Simulation summary

G0W0 with the Bethe-Salpeter equation (from r²SCAN) gives hafnium(IV) silicate (HfSiO4) (space group I4_1/amd, no. 141) an energy of the lowest-lying direct excitonic state at the G₀W₀+BSE level of 7.44 eV and a calculated exciton binding energy included in the optical gap of 1.20 eV.